Calculated properties

MnCr₅O₁₆ (space group #14) by r2SCAN meta-GGA -> unit cell volume (44 atoms) 600.2 Å³
Gd2CCl2 (space group P-3m1) by GGA-PBE -> volume of the unit cell (5 atoms) 125.9 Å³
Ca₃Mg₂Cu₂P₄ (space group #164) by r2SCAN meta-GGA -> unit cell volume (11 atoms) 216.3 Å³, volume per atom 19.67 Å³
Si₂GeO₆ (space group #21) by PW91 -> conventional cell volume (Z = 2) 268.2 Å³, volume per atom 14.90 Å³
chlorothiodithiazyl chloride (space group #4) by r2SCAN+rVV10 -> unit cell volume 291.3 Å³, number of atoms in the cell 14
Cu₂Te₃ (space group #166) by DFT-LDA -> unit cell volume (hexagonal axes, Z = 3) 324.9 Å³
PdHf₇O₁₆ (space group #1) by r2SCAN meta-GGA -> unit cell volume (48 atoms) 536.6 Å³, volume per atom 11.18 Å³
Hf3ZrC2N2 (space group R3m) by PET-OMAD-S (machine-learned potential) -> volume of the unit cell (hexagonal axes) 286.2 Å³, number of formula units Z 3